Calculated properties

a-Ti₀.₅Hf₀.₃₃Al₀.₁₇O₁.₉₁₅ by r2SCAN+rVV10 (remark: a learned potential made the glass; this method failed its lab check; its conductivities tend to be low) → Allen–Feldman thermal conductivity κAF at 300 K 1.03 W m-1 K-1, thermal diffusivity κ/(ρc) at 300 K 0.388 mm²/s
a-Zr₀.₅₄Ta₀.₂₄Ti₀.₂₂O₂.₁₂ by r2SCAN+rVV10 (remark: a learned potential made the glass; this method failed its lab check; its conductivities tend to be low) → Allen–Feldman thermal conductivity κAF at 300 K 0.935 W m-1 K-1, thermal diffusivity κ/(ρc) at 300 K 0.380 mm²/s
amorphous Hf73Lu16Al11 oxynitride with 50% N by r2SCAN+rVV10 (remark: a learned potential made the glass; this method failed its lab check; its conductivities tend to be low) → Allen–Feldman thermal conductivity κAF at 300 K 0.763 W m-1 K-1, thermal diffusivity κ/(ρc) at 300 K 0.317 mm²/s
amorphous Sb18Ge15Se67 by r2SCAN+rVV10 (remark: a learned potential made the glass; this method failed its lab check; its conductivities tend to be low) → Allen–Feldman thermal conductivity κAF at 300 K 0.143 W m-1 K-1, thermal diffusivity κ/(ρc) at 300 K 0.111 mm²/s
a-As₁₄Ge₂₁S₃₈Sb₂₇ by r2SCAN+rVV10 (remark: a learned potential made the glass; this method failed its lab check; its conductivities tend to be low) → Allen–Feldman thermal conductivity κAF at 300 K 0.176 W m-1 K-1, thermal diffusivity κ/(ρc) at 300 K 0.123 mm²/s
a-Bi₀.₄₆Ga₀.₄Te₀.₁₄O₁.₅₇ by r2SCAN+rVV10 (remark: a learned potential made the glass; this method failed its lab check; its conductivities tend to be low) → Allen–Feldman thermal conductivity κAF at 300 K 0.479 W m-1 K-1, thermal diffusivity κ/(ρc) at 300 K 0.231 mm²/s
a-B₀.₇₄H₀.₁₈N₀.₀₈ (2.446 g/cm3) by r2SCAN+rVV10 (remark: a learned potential made the glass; the glass is under strong stress; this method failed its lab check; its conductivities tend to be low) → Allen–Feldman thermal conductivity κAF at 300 K 1.54 W m-1 K-1, thermal diffusivity κ/(ρc) at 300 K 0.584 mm²/s
a-Ge₇Sb₁₀Se₈₃ by r2SCAN+rVV10 (remark: a learned potential made the glass; this method failed its lab check; its conductivities tend to be low) → Allen–Feldman thermal conductivity κAF at 300 K 0.137 W m-1 K-1, thermal diffusivity κ/(ρc) at 300 K 0.106 mm²/s
amorphous Ag5Se70Te25 by r2SCAN+rVV10 (remark: a learned potential made the glass; this method failed its lab check; its conductivities tend to be low) → Allen–Feldman thermal conductivity κAF at 300 K 0.140 W m-1 K-1, thermal diffusivity κ/(ρc) at 300 K 0.106 mm²/s
a-Bi₀.₅La₀.₅O₁.₅ by r2SCAN+rVV10 (remark: a learned potential made the glass; this method failed its lab check; its conductivities tend to be low) → Allen–Feldman thermal conductivity κAF at 300 K 0.544 W m-1 K-1, thermal diffusivity κ/(ρc) at 300 K 0.282 mm²/s
a-In₀.₇₅Si₀.₂₅O₁.₆₂₅ by r2SCAN+rVV10 (remark: a learned potential made the glass; this method failed its lab check; its conductivities tend to be low) → Allen–Feldman thermal conductivity κAF at 300 K 0.661 W m-1 K-1, thermal diffusivity κ/(ρc) at 300 K 0.282 mm²/s
amorphous Sb56Te44 by r2SCAN+rVV10 (remark: a learned potential made the glass; this method failed its lab check; its conductivities tend to be low) → Allen–Feldman thermal conductivity κAF at 300 K 0.160 W m-1 K-1, thermal diffusivity κ/(ρc) at 300 K 0.136 mm²/s
amorphous La51Al34Zr15 oxide by r2SCAN+rVV10 (remark: a learned potential made the glass; this method failed its lab check; its conductivities tend to be low) → Allen–Feldman thermal conductivity κAF at 300 K 0.790 W m-1 K-1, thermal diffusivity κ/(ρc) at 300 K 0.357 mm²/s
a-Ga₂₅Ge₁₄Se₆₁ by r2SCAN+rVV10 (remark: a learned potential made the glass; this method failed its lab check; its conductivities tend to be low) → Allen–Feldman thermal conductivity κAF at 300 K 0.206 W m-1 K-1, thermal diffusivity κ/(ρc) at 300 K 0.142 mm²/s
a-Hf₀.₉Al₀.₀₅La₀.₀₅OxNy (N/(N+O) = 0.5) by r2SCAN+rVV10 (remark: a learned potential made the glass; this method failed its lab check; its conductivities tend to be low) → Allen–Feldman thermal conductivity κAF at 300 K 0.801 W m-1 K-1, thermal diffusivity κ/(ρc) at 300 K 0.332 mm²/s
a-Si₀.₅₅La₀.₂₅Ti₀.₂O₁.₈₇₅ by r2SCAN+rVV10 (remark: a learned potential made the glass; this method failed its lab check; its conductivities tend to be low) → Allen–Feldman thermal conductivity κAF at 300 K 0.698 W m-1 K-1, thermal diffusivity κ/(ρc) at 300 K 0.352 mm²/s
a-Zr₀.₇₇Al₀.₂₃OxNy (N/(N+O) = 0.28) by r2SCAN+rVV10 (remark: a learned potential made the glass; this method failed its lab check; its conductivities tend to be low) → Allen–Feldman thermal conductivity κAF at 300 K 0.997 W m-1 K-1, thermal diffusivity κ/(ρc) at 300 K 0.413 mm²/s
a-C₀.₃₂Si₀.₂₉N₀.₂₆H₀.₁₃ (2.337 g/cm3) by r2SCAN+rVV10 (remark: a learned potential made the glass; this method failed its lab check; its conductivities tend to be low) → Allen–Feldman thermal conductivity κAF at 300 K 1.03 W m-1 K-1, thermal diffusivity κ/(ρc) at 300 K 0.558 mm²/s
a-Si₀.₅Ge₀.₂₂Ti₀.₂₂Ba₀.₀₆O₁.₉₄ by r2SCAN+rVV10 (remark: a learned potential made the glass; this method failed its lab check; its conductivities tend to be low) → Allen–Feldman thermal conductivity κAF at 300 K 0.700 W m-1 K-1, thermal diffusivity κ/(ρc) at 300 K 0.385 mm²/s
a-Se₆₆Si₃₄ by r2SCAN+rVV10 (remark: a learned potential made the glass; this method failed its lab check; its conductivities tend to be low) → Allen–Feldman thermal conductivity κAF at 300 K 0.172 W m-1 K-1, thermal diffusivity κ/(ρc) at 300 K 0.149 mm²/s
a-B₀.₄₆H₀.₂₇N₀.₂₇ (2.744 g/cm3) by r2SCAN+rVV10 (remark: a learned potential made the glass; the glass is under strong stress; this method failed its lab check; its conductivities tend to be low) → Allen–Feldman thermal conductivity κAF at 300 K 1.88 W m-1 K-1, thermal diffusivity κ/(ρc) at 300 K 0.768 mm²/s
a-La₀.₅₆Al₀.₄₄OxNy (N/(N+O) = 0.3) by r2SCAN+rVV10 (remark: a learned potential made the glass; this method failed its lab check; its conductivities tend to be low) → Allen–Feldman thermal conductivity κAF at 300 K 0.750 W m-1 K-1, thermal diffusivity κ/(ρc) at 300 K 0.357 mm²/s
a-Ge₁₃Sb₂₅Se₃₇Te₂₅ by r2SCAN+rVV10 (remark: a learned potential made the glass; this method failed its lab check; its conductivities tend to be low) → Allen–Feldman thermal conductivity κAF at 300 K 0.144 W m-1 K-1, thermal diffusivity κ/(ρc) at 300 K 0.117 mm²/s
a-Ge₁₄Se₃₆Te₅₀ by r2SCAN+rVV10 (remark: a learned potential made the glass; the alloy has partly unmixed; this method failed its lab check; its conductivities tend to be low) → Allen–Feldman thermal conductivity κAF at 300 K 0.129 W m-1 K-1, thermal diffusivity κ/(ρc) at 300 K 0.109 mm²/s